Cs6Cr2O7 (P21/c) by r2SCAN+U → bulk-to-shear modulus ratio 2.41, compressional wave velocity 3.31 km/s, transverse speed of sound 1.71 km/s, mean acoustic wave velocity 1.92 km/s, characteristic Debye temperature Θ 199 K, theoretical minimum κL 0.46 W/(m K)
Ba3Ca2Mg7 (R-3m) by r²SCAN (remark: metallic, and in good metals electrons carry most of the heat) → bulk-to-shear modulus ratio 1.98, compressional wave velocity 3.77 km/s, transverse speed of sound 2.07 km/s, mean acoustic wave velocity 2.31 km/s, characteristic Debye temperature Θ 209 K, theoretical minimum κL 0.41 W/(m K)
Sc2IrGa3 (P63/mmc) by r²SCAN (remark: metallic, and in good metals electrons carry most of the heat) → bulk-to-shear modulus ratio 1.47, compressional wave velocity 5.57 km/s, transverse speed of sound 3.33 km/s, mean acoustic wave velocity 3.68 km/s, characteristic Debye temperature Θ 430 K, theoretical minimum κL 1.0 W/(m K)
Bi2NiO6Sn (P2_1/c, No. 14) by r2SCAN+U → bulk-to-shear modulus ratio 2.49, compressional wave velocity 5.20 km/s, transverse speed of sound 2.66 km/s, mean acoustic wave velocity 2.98 km/s, characteristic Debye temperature Θ 381 K, theoretical minimum κL 1.1 W/(m K)